DFT results

1. Ti3GeO8 [P2/m]: r2SCAN with the gap of HSE06, with independent particles largest principal refractive index in the long-wavelength limit 2.44, Wemple–DiDomenico oscillator energy 7.0 eV